Task: estimate the r2SCAN+rVV10 result for orthorhombic NaFe$_{4}$S$_{4}$ in Cmmm.
Answer: unit cell volume (Z = 4) 642.2 Å³ and volume per atom 17.84 Å³

Task: estimate the r2SCAN+rVV10 result for hcp Rh in P63/mmc.
Answer: unit cell volume 27.38 Å³ and number of atoms in the cell 2

Q: What does GGA-PBEsol give for BaMg2 in C2/c?
A: The unit cell volume is 412.6 Å³ and the number of atoms in the cell is 12.

Q: What does SevenNet-0 (machine-learned potential) give for rhombohedral Ga$_{2}$NP in R3m?
A: The unit cell volume (hexagonal axes, Z = 6) is 395.5 Å³ and the volume per atom is 16.48 Å³.

Q: What does GGA-PBEsol give for Sn4S5Se2Te in Cm?
A: The unit cell volume is 604.2 Å³ and the number of formula units Z is 2.

Task: estimate the DFT-LDA result for monoclinic WTiTe$_{4}$ in Cm.
Answer: unit cell volume (Z = 2) 297.0 Å³

Q: What does r2SCAN meta-GGA give for tetragonal Zr$_{2}$In$_{3}$ in P4/m?
A: The unit cell volume (10 atoms) is 221.6 Å³ and the volume per atom is 22.16 Å³.

Task: estimate the GGA-PBEsol result for monoclinic Hf$_{3}$GeO$_{8}$ in C2/m.
Answer: unit cell volume (24 atoms) 277.8 Å³

Q: What does rigid-ion Morse (force field) give for rhombohedral scandium orthoaluminate (ScAlO$_{3}$) in R3c?
A: The unit cell volume (hexagonal axes) is 301.2 Å³ and the number of formula units Z is 6.

Task: estimate the r2SCAN meta-GGA result for Y2Sc2ZrP3 in P21/m.
Answer: unit cell volume 646.1 Å³, number of formula units Z 4 and volume per atom 20.19 Å³

Q: What does GGA-PBEsol give for cubic MgHg$_{3}$Te$_{4}$ in P-43m?
A: The unit cell volume (8 atoms) is 273.6 Å³.

Task: estimate the r2SCAN+rVV10 result for TeSO in P-1.
Answer: unit cell volume 503.8 Å³ and number of formula units Z 8

Q: What does rev-vdW-DF2 give for tetragonal germanium disulphide (GeS$_{2}$) in P4$_{2}$/nmc?
A: The unit cell volume is 133.4 Å³ and the number of formula units Z is 2.

Q: What does r2SCAN meta-GGA give for monoclinic ScZr in C2/m?
A: The unit cell volume (Z = 4) is 191.0 Å³.

Task: estimate the r2SCAN meta-GGA result for trigonal Bi$_{4}$As$_{2}$Se$_{3}$ in P-3m1.
Answer: unit cell volume 267.3 Å³, number of formula units Z 1 and volume per atom 29.70 Å³

Q: What does MACE-MPA-0 (machine-learned potential) give for orthorhombic CuPtNi$_{2}$Al$_{2}$ in Amm2?
A: The unit cell volume is 154.2 Å³ and the number of formula units Z is 2.

Task: estimate the r2SCAN+rVV10 result for hexagonal Cs$_{2}$Sc$_{18}$S$_{21}$ in P-62m.
Answer: unit cell volume (41 atoms) 825.3 Å³

Q: What does PET-OMat-S (machine-learned potential) give for monoclinic TiV$_{6}$Mn$_{2}$ in C2/m?
A: The unit cell volume (Z = 2) is 234.7 Å³.

Q: What does DFT-LDA give for cubic RuPt$_{3}$ in Pm-3m?
A: The unit cell volume is 57.58 Å³, the number of formula units Z is 1 and the volume per atom is 14.39 Å³.

Q: What does r2SCAN+U give for triclinic Ni$_{7}$In$_{2}$Si$_{8}$O$_{26}$ in P1?
A: The unit cell volume is 439.9 Å³ and the number of atoms in the cell is 43.

Q: What does AM05 give for orthorhombic antimony dioxide (SbO$_{2}$) in Pna2$_{1}$?
A: The unit cell volume (24 atoms) is 316.1 Å³.

Task: estimate the GGA-PBEsol result for orthorhombic Be$_{2}$Cd$_{4}$SeTe$_{5}$ in Pmm2.
Answer: unit cell volume 346.3 Å³ and number of atoms in the cell 12

Q: What does MACE-MPA-0 (machine-learned potential) give for ZrMo2N3 in Cmc21?
A: The unit cell volume is 264.1 Å³ and the number of formula units Z is 4.

Q: What does r2SCAN+rVV10 give for tetragonal Zr$_{2}$P$_{3}$S in P4mm?
A: The unit cell volume is 101.2 Å³, the number of atoms in the cell is 6 and the volume per atom is 16.86 Å³.

Task: estimate the r2SCAN meta-GGA result for rhombohedral Ni$_{2}$RhIrAl$_{4}$ in R-3m.
Answer: unit cell volume (hexagonal axes) 304.6 Å³ and number of formula units Z 3

Q: What does r2SCAN meta-GGA give for PtNi2Si3 in R3m?
A: The unit cell volume (hexagonal axes, 18 atoms) is 244.3 Å³.

Task: estimate the r2SCAN meta-GGA result for rhombohedral Sc$_{2}$Rh$_{3}$In in R-3m.
Answer: unit cell volume (hexagonal axes) 316.1 Å³ and number of formula units Z 3

Q: What does r2SCAN meta-GGA give for monoclinic K$_{2}$CdSnS$_{4}$ in Pc?
A: The unit cell volume (Z = 2) is 459.5 Å³.

Task: estimate the r2SCAN+rVV10 result for monoclinic Sb$_{3}$O$_{4}$F in Cc.
Answer: unit cell volume (Z = 4) 542.4 Å³

Task: estimate the GGA-PBEsol result for monoclinic GaBAs$_{2}$ in Cm.
Answer: unit cell volume 572.8 Å³ and number of formula units Z 8

Q: What does r2SCAN meta-GGA give for fergusonite dysprosium orthoniobate?
A: The unit cell volume is 297.0 Å³, the number of atoms in the cell is 24 and the volume per atom is 12.38 Å³.

Q: What does PBE+D4 give for NaCl-type gallium monophosphide?
A: The unit cell volume is 132.6 Å³ and the number of formula units Z is 4.